MnOF2 (C2/c)
functional: r2SCAN+U
cell volume (Z = 4): 176.8 Å³